## tetragonal BCr2
r2SCAN+DMFT at 600 K with a fixed double counting, paramagnetic results
paramagnet's gap by DMFT: 0.0 eV
mass enhancement by DMFT: 1.25
instantaneous local moment by DMFT: 1.884 μB
experimental value: band gap = 0 eV (tetragonal, metallic, no gap)

## AsPSiZn (I212121), mobile electrons
HSE06 with spin–orbit coupling results
highest power factor over relaxation time (300 K): 7.0 ×10¹⁰ W/(m K² s)
highest power factor over relaxation time (600 K): 21 ×10¹⁰ W/(m K² s)
highest power factor over relaxation time (900 K): 46 ×10¹⁰ W/(m K² s)

## AgSe2Tm (P212121), Mg_Tm center, at the chemical potential limit most favorable to the defect
r2SCAN with HSE06 band edges results
formation energy with Fermi level at valence band top (charge 0): 0.76 eV
formation energy with Fermi level at valence band top (charge -1): 0.79 eV

## Ag2LiO4V (Cc)
DFT (r2SCAN) results
density: 5.19 g/cm³
energy above competing phases: 21 meV/atom
cohesive energy: 4.59 eV/atom

## Ba3GeO4 (Pmn21)
DFT (r2SCAN) results
energy above hull: 127 meV/atom
cohesive energy: 5.13 eV/atom
density: 5.58 g/cm³

## AgB3O5 (Pna21)
DFT (r2SCAN) results
energy above hull: 7 meV/atom
cohesive energy: 6.14 eV/atom
density: 4.39 g/cm³

## AlFeO6Sr2 (Fm-3m)
r2SCAN+U results
elastic constant (C11): 278 GPa
elastic constant (C44): 135 GPa

## Al3HfIr2PdZr2 (Amm2)
DFT (r2SCAN) results
volume: 17 Å³/atom

## SrCa2Zn2 (Cmmm)
DFT (r2SCAN) results
shear modulus: 13.8 GPa
Young's modulus: 35.1 GPa
Poisson ratio: 0.27
density: 3.12 g/cm³
hydrostatic bulk modulus: 25.0 GPa
universal anisotropy index: 0.93

## LaCoNi2 (R-3m)
DFT (r2SCAN) results
mean Bader charge (La): 1.44 e
mean Bader charge (Co): -0.18 e
mean Bader charge (Ni): -0.63 e

## C12H16CaK2N12O16 (C2/m), Ba on K's site
r2SCAN+rVV10 with HSE06 band edges results
remark: further charges may be stable
emission width at 300 K (hole capture at charge 0): 1.13 eV

## Fm-3m AgBr(110)/I-42d CuInSe2(110) stack
r2SCAN+rVV10 results
work of separation: 0.715 J/m²
shortest distance across: 2.65 Å
interface dipole: 0.167 eV